According to r²SCAN, Rh6PdCu [No. 12] has a cell volume of 654.3 Å³ and a number of formula units Z of 6.
At the optPBE-vdW level, YNbO4 (yttrium niobate) [No. 12] shows a unit-cell volume (Z = 4) of 374.6 Å³.
At the r²SCAN level, EuPt2Al2 [No. 164] shows a cell volume (Z = 1) of 106.6 Å³ and a volume per atom of 21.33 Å³.
At the GGA-PBEsol level, Ni2CuSn [No. 225] shows a unit cell volume of 205.2 Å³ and a number of atoms in the cell of 16.
At the PET-OMat-S (machine-learned potential) level, Lu4ScGa5 [No. 123] shows a volume of the conventional unit cell of 208.9 Å³ and a number of atoms in the cell of 10.
According to r²SCAN, Ba8HfSn7O24 [No. 123] has a unit-cell volume (Z = 1) of 566.4 Å³ and a volume per atom of 14.16 Å³.
At the r2SCAN+U level, Ni2TiO4 [Fd-3m] shows a cell volume V of 582.4 Å³ and a number of atoms in the cell of 56.
According to GGA-PBEsol, CaB2ZrO6 [R-3c] has a volume of the unit cell (hexagonal axes, Z = 6) of 681.0 Å³.
At the r²SCAN level, KCuS [No. 62] shows a conventional cell volume of 352.8 Å³ and a number of formula units Z of 4.
According to r2SCAN+rVV10, KCrCl3 [No. 62] has a cell volume V (20 atoms) of 466.4 Å³.
At the HSE06+D3 level, ScCdAsSe [No. 156] shows a unit cell volume (Z = 1) of 92.80 Å³ and a volume per atom of 23.20 Å³.
At the HSE level, Co2MgSi [No. 225] shows a unit cell volume of 177.0 Å³ and a number of atoms in the cell of 16.
According to HSE, Mg2ScAl [P4/mmm] has a unit cell volume of 82.43 Å³ and a number of formula units Z of 1.
At the r²SCAN level, Na6TeO6 [R-3] shows a volume of the conventional unit cell (hexagonal axes, 39 atoms) of 504.7 Å³ and a volume per atom of 12.94 Å³.
According to r²SCAN, Hf3ZrN [Cm] has a unit cell volume of 376.4 Å³, a number of formula units Z of 4 and a volume per atom of 18.82 Å³.
At the r2SCAN+D3(BJ)-ATM level, MgCdZnS3 [No. 8] shows a volume of the conventional unit cell (12 atoms) of 265.8 Å³.
At the r²SCAN level, CsLiPb2 [Fd-3m] shows a conventional cell volume of 2540 Å³ and a number of atoms in the cell of 64.
At the r²SCAN level, CdIn2PbAs4 [No. 121] shows a cell volume of 467.9 Å³ and a number of formula units Z of 2.
According to r²SCAN, CaAgAl4 [No. 12] has a conventional cell volume (Z = 4) of 481.7 Å³.
At the PET-OMAD-S (machine-learned potential) level, TiIrRuCu [No. 47] shows a cell volume (4 atoms) of 53.21 Å³.
According to GGA-PBEsol, Ti4TaS5 [No. 187] has a volume of the unit cell of 144.0 Å³, a number of formula units Z of 1 and a volume per atom of 14.40 Å³.
According to GGA-PBE, Mg2LaTaO6 [No. 12] has a unit cell volume of 275.1 Å³, a number of atoms in the cell of 20 and a volume per atom of 13.76 Å³.
According to GGA-PBEsol, MnNiAs [No. 25] has a unit-cell volume of 75.78 Å³ and a number of formula units Z of 2.
At the r²SCAN level, Lu4Co4Al3 [Pm] shows a unit cell volume (11 atoms) of 196.6 Å³ and a volume per atom of 17.87 Å³.